{"compound": "BeCdHgSe3", "space_group": "Cm", "method": "MACE-MPA-0 (machine-learned potential)", "volume per atom [A^3/atom]": 25.3}
{"compound": "Ca2MgMoO6", "space_group": "P2_1/c", "method": "r2SCAN", "shear modulus [GPa]": 85.5, "Young's modulus [GPa]": 215, "Poisson's ratio": 0.26, "density [g/cm3]": 4.28, "bulk modulus B [GPa]": 149, "universal anisotropy index A^U": 0.07}